crystal, symmetry, functional, root-mean-square Fermi velocity [×10⁶ m/s], electron–phonon coupling-weighted log-average phonon energy ħω_log [meV], λ-weighted rms phonon frequency √⟨ω²⟩ [meV], product λ⟨ω²⟩ of electron-phonon coupling strength and mean-square phonon energy [meV²], phonon energy at which the cumulative electron-phonon coupling λ(ω) reaches half its total [meV], ħω_max [meV]
tetragonal Al₃Ga₄ZnBa₂, No. 115, r²SCAN, 0.69, 14, 18, 120, 14, 35
hexagonal ZnCuRhMg₃Y₃, No. 174, r²SCAN, 0.38, 12, 15, 110, 13, 34
tetragonal germanium phosphide, -, r²SCAN, 1.52, 22, 26, 230, 25, 43
tetragonal NbHf₂Te₂, No. 139, r²SCAN, 0.52, 13, 16, 97, 15, 29